RhGe (Pm-3m) / DFT (PBE) / unit cell volume: 29.30 Å³ / number of formula units Z: 1
AgZnIn2 (Amm2) / r2SCAN+SOC / unit cell volume: 166.4 Å³ / number of atoms in the cell: 8
Na2Pt (I4/mcm) / r2SCAN meta-GGA / cell volume V (12 atoms): 275.0 Å³ / volume per atom: 22.92 Å³
TlSe (I4/mcm) / HSE06+D3 / cell volume: 430.9 Å³ / number of formula units Z: 8 / volume per atom: 26.93 Å³